First-principles data

Within DFT (r2SCAN), orthorhombic Tl4Pd4Ba3 (Immm) is found to have a B0 of 52 GPa. rhombohedral Al3MgLa2 (R-3m) was studied in DFT (r2SCAN), where its B0 equals 61 GPa. orthorhombic PtBa4F (Cmcm) was studied in DFT (r2SCAN), where its B0 equals 18 GPa. rhombohedral Cu3TeS3Cl (R3m) was studied in DFT (r2SCAN), where its B0 equals 60 GPa. tetragonal SnZn2Se4 (I-4) was studied in r2SCAN+rVV10, where its B0 equals 43 GPa. Within DFT (r2SCAN), MgTiRh (P4/nmm) is found to have a B0 of 99 GPa. Within r2SCAN+rVV10, K4CdBr6 (R-3c) is found to have a B0 of 18 GPa. BaSrZnTeO6 (F-43m) was studied in DFT (PBEsol), where its B0 equals 136 GPa. NiGa2 (Fm-3m) was studied in DFT (r2SCAN), where its B0 equals 123 GPa. Within r2SCAN+rVV10, Y4Bi2SbAs (P2/m) is found to have a B0 of 67 GPa. Within DFT (r2SCAN), tetragonal Nb4TaBa3O15 (P4/mbm) is found to have a B0 of 170 GPa. tetragonal Hf5Ba4KN10 (P4/n) was studied in DFT (r2SCAN), where its B0 equals 103 GPa. TaVSe3 (C2/m) was studied in r2SCAN+rVV10, where its B0 equals 48 GPa. Within DFT (r2SCAN), tetragonal Cu4SrP3 (P4/mmm) is found to have a B0 of 105 GPa. Within DFT (r2SCAN), GeSi4C5 (P3m1) (on the lattice of SnSi4C5) is found to have a B0 of 164 GPa. Within r2SCAN+rVV10, PtRhTe3 (R-3m) is found to have a B0 of 63 GPa. cubic AuPdCa2 (Fm-3m) was studied in DFT (r2SCAN), where its B0 equals 57 GPa. tetragonal Al3Pt4Ti (P4/mmm) was studied in PET-OMat-S (machine-learned potential), where its B0 equals 182 GPa. Within DFT (r2SCAN), orthorhombic Al3Cu2IrZrHf2 (Amm2) is found to have a B0 of 150 GPa. cubic Al4Lu3Y (Im-3m) was studied in PET-OMat-S (machine-learned potential), where its B0 equals 67 GPa. monoclinic GaIn5Se6 (Cm) was studied in PET-OMat-S+D3(BJ) (machine-learned potential), where its B0 equals 26 GPa. Ni7PdSi8 (P-1) was studied in DFT (r2SCAN), where its B0 equals 178 GPa. Within PET-OMat-S (machine-learned potential), rhombohedral Ni2Np (R-3m) (remark: doubtful: it relaxed to a cell whose proportions differ from the given one's by over 8%) is found to have a B0 of 140 GPa. Within r2SCAN+rVV10, monoclinic In3AsTe3 (Cm) is found to have a B0 of 33 GPa. hexagonal Sn4Ir7B3 (P63/m) was studied in DFT (r2SCAN), where its B0 equals 215 GPa. Within DFT (r2SCAN), tetragonal Ga2Ru2SrC (P4/mmm) is found to have a B0 of 138 GPa. tetragonal Pt4YCaSi4 (P4mm) was studied in DFT (r2SCAN), where its B0 equals 152 GPa. tetragonal AlLiS2 (I-42d) was studied in PET-OMat-S (machine-learned potential), where its B0 equals 46 GPa. Within DFT (PBEsol), monoclinic CdAg2S2 (P21/c) is found to have a B0 of 60 GPa. Within r2SCAN+rVV10, tetragonal In2CaTe4 (I422) is found to have a B0 of 29 GPa. orthorhombic AgCeKS3 (Cmcm) was studied in r2SCAN+rVV10, where its B0 equals 35 GPa. Within DFT (r2SCAN), Hf3NbZn12 (P4/mmm) is found to have a B0 of 118 GPa.